Calculated properties

optB88-vdW run on sodium indate (I-42d, tetragonal) finished: cell volume (Z = 4) = 254.3 Å³
r2SCAN run on trigonal trimagnesium dibismuthide finished: cell volume (5 atoms) = 139.7 Å³, volume per atom = 27.93 Å³
HSE06 run on AlCuPt2 (Pmmm, orthorhombic) finished: cell volume = 55.07 Å³, number of formula units Z = 1
PET-MAD-S 1.6 (machine-learned potential) run on Ge2HfO8Zr (I-4, tetragonal) finished: cell volume = 249.3 Å³, number of formula units Z = 2, volume per atom = 10.39 Å³
r2SCAN run on BeO3Si (R-3c, rhombohedral) finished: cell volume (hexagonal axes, Z = 6) = 218.4 Å³, volume per atom = 7.280 Å³
PBE run on BeZr (Cmcm, orthorhombic) finished: cell volume (8 atoms) = 128.6 Å³
r2SCAN run on CoY3Zn (P-1, triclinic) finished: cell volume (Z = 2) = 241.4 Å³, volume per atom = 24.14 Å³
r2SCAN+rVV10 run on Br6CaHoNa (P-31c, trigonal) finished: cell volume (18 atoms) = 568.8 Å³, volume per atom = 31.60 Å³
r2SCAN run on AgAu7Ba2 (P-4m2, tetragonal) finished: cell volume = 243.2 Å³, number of atoms in the cell = 10
PBEsol run on AlCu2 (C2/c, monoclinic) finished: cell volume = 148.7 Å³, number of atoms in the cell = 12, volume per atom = 12.39 Å³
PBE run on BiGeScSe2Te2 (Pmm2, orthorhombic) finished: cell volume (Z = 2) = 423.1 Å³
r2SCAN run on Cd3HgTe8Zn4 (R3m, rhombohedral) finished: cell volume (hexagonal axes) = 1530 Å³, number of formula units Z = 3
PET-MAD-S 1.6 (machine-learned potential) run on HfSi4Ti3 (Pmm2, orthorhombic) finished: cell volume = 123.5 Å³, number of formula units Z = 1
LDA run on TiCuAl2 (Pmn21) finished: cell volume (Z = 2) = 112.2 Å³
r2SCAN run on Cd6Nd2Se9 (P-31m, trigonal) finished: cell volume = 1013 Å³, number of formula units Z = 2, volume per atom = 29.79 Å³
PBEsol run on WAl (Cmmm) finished: cell volume = 60.31 Å³, number of formula units Z = 2, volume per atom = 15.08 Å³